Computed values

PBEsol+U gives triclinic Ag₃SbF₁₂ in P1̄ a max. polar LO freq. of 663 1/cm.
r²SCAN gives triclinic Cs₂Sb₄O₇ in P1̄ a cell volume per atom of 22.6 Å^3/atom.
r2SCAN + SOC predicts that monoclinic Co₃RhIr₂ in P2₁/m has a spin part of the magnetisation of 1.22 T.
r2SCAN + SOC gives negative charge carriers (e⁻) in orthorhombic MgHg₂S₃ in Imm2 a maximum PF/τ at room temperature of 1.4 ×10¹⁰ W/(m K² s), a maximum PF/τ at 600 K of 4.0 ×10¹⁰ W/(m K² s) and a maximum PF/τ at 900 K of 7.2 ×10¹⁰ W/(m K² s).
r²SCAN gives orthorhombic Zr₂TiIr₂ in Immm an intensity reflection coefficient at 450 nm of 52 %, an intensity reflection coefficient at 550 nm of 55 %, an intensity reflection coefficient at 633 nm of 52 % and an intensity reflection coefficient at 650 nm of 52 %.
r²SCAN predicts that hexagonal Ti₆ZnBi₂ in P6̄2m has a mean Bader atomic volume of titanium of 13.9 Å3, a mean Bader atomic volume of zinc of 22.1 Å3 and a mean Bader atomic volume of bismuth of 32.1 Å3.
r²SCAN gives PdBi in P21/c (remark: with spin-orbit coupling) a formation energy with respect to competing phases of 48 meV per atom.
r²SCAN gives orthorhombic Sc₅NbCo₆ in Immm an elastic stiffness constant C44 of 68.3 GPa, an elastic stiffness constant C55 of 80.0 GPa and an elastic stiffness constant C66 of 68.3 GPa.
HSE predicts that monoclinic Rb₂Sc₂SnS₆ in C2/m has a theoretical minimum vertical gap between the valence and conduction bands of 2.65 eV, a theoretical E_g (with SOC) of 2.17 eV and a theoretical minimum direct band gap with spin-orbit coupling of 2.65 eV.
HSE predicts that MgCoCr4O8 in I-4m2 has a theoretical minimum vertical gap between the valence and conduction bands of 4.47 eV.
r²SCAN gives NaAl(CO3)(OH)2 in Imma an rms displacement of O along the a axis at 298 K of 0.096 angstrom, a r.m.s. amplitude of vibration of oxygen parallel to the b axis at 298 K of 0.118 angstrom and an O c-axis RMS displacement at 298 K of 0.090 angstrom.
HSE predicts that SrAlRuO6 in P312 has a theoretical minimum vertical gap between the valence and conduction bands of 1.36 eV.
r2SCAN+U, scaled to measurement gives Zn2SiO4 in Pbca an E_em(Mn²⁺) from r²SCAN+U of 2.34 eV.
r²SCAN predicts that tetragonal HfMnIrAl in I4̄m2 has a Mn spin moment magnitude (with SOC) of 3.75 μ_B.
r2SCAN+rVV10 gives the Mössbauer hyperfine parameters of 237Np in rhombohedral Tl₃U₃NpS₈ in R3̄m a Np Mössbauer isomer shift with respect to NpAl₂ of 18 mm/s.
r2SCAN+rVV10 predicts that Bi2Te3-type In₂Te₃(101̄4) (Te termination above In, Te, Te and In) has a work function φ of 5.47 eV.